Computed values

crystal & symmetry & functional & result \\
\hline
Ti2B2C & No. 166 & r2SCAN meta-GGA & volume per atom 9.2 Å³/atom \\
Ag2GaBSe4 & No. 82 & r2SCAN meta-GGA & average QTAIM charge of Ag 0.35 e; average QTAIM charge of Ga 1.06 e; average QTAIM charge of B 0.85 e; average QTAIM charge of Se -0.65 e \\